* Co2Sn2Si (P-3m1): DFT-PBEsol volume per atom 16.9 Å³ per atom
* Ce₂Ti₂SiO₉ (#12): r2SCAN+U volume per atom 12.3 Å³ per atom
* Zn₂SiSe₄ (#227): WC volume per atom 20.8 Å³ per atom
* BaMg2Cu2 (I4/mmm), +0.75% uniaxial strain along [001]: SG4 volume per atom 22.9 Å³ per atom
* Mg₃Ga (#194): DFT (r2SCAN) volume per atom 20.0 Å³ per atom
* Rb3Ba2ReO4(AsO4)2 (I41/acd): r2SCAN0 volume per atom 18.5 Å³ per atom
* NaLiSe (#129): DFT-PBEsol volume per atom 19.7 Å³ per atom
* K3Sc3USe8 (R-3m): r2SCAN+rVV10 volume per atom 27.9 Å³ per atom